DFT results

alpha-Bi2O2(SeO3) [Aem2, no. 39]
functional: r2SCAN
density ρ: 7.40 g cm⁻³
energy above the convex hull of competing phases: -53 meV per atom
cohesive energy per atom: 3.86 eV/atom

CsAu2As [Imma, no. 74]
functional: r2SCAN
density ρ: 6.56 g cm⁻³
cohesive energy per atom: 3.02 eV/atom

Ta2V3Ga [Amm2, no. 38]
functional: r2SCAN
density ρ: 10.74 g cm⁻³
cohesive energy per atom: 5.68 eV/atom
density of states at the Fermi level: 0.559 per eV per atom

Ra3Ba2Ge3 [I-42m, no. 121]
functional: r2SCAN
density ρ: 6.04 g cm⁻³
cohesive energy per atom: 3.05 eV/atom
density of states at the Fermi level: 0.364 per eV per atom

γ-FeO(OH) [Cmc21]
functional: r2SCAN+U
density ρ: 3.95 g cm⁻³
energy above the convex hull of competing phases: 26 meV per atom
observed: density = 3.96 g/cm³ (lepidocrocite, γ, calculated from X-ray cell)

CrTi3O6 [Ia-3, no. 206]
functional: r2SCAN+U+rVV10
density ρ: 4.53 g cm⁻³

Ac2PdTe4 [P4/mmm, no. 123]
functional: r2SCAN+rVV10
density ρ: 7.20 g cm⁻³
energy above the convex hull of competing phases: 116 meV per atom
cohesive energy per atom: 4.54 eV/atom

MnNbF8 [Cmmm]
functional: r2SCAN+U+rVV10
density ρ: 4.06 g cm⁻³
energy above the convex hull of competing phases: 54 meV per atom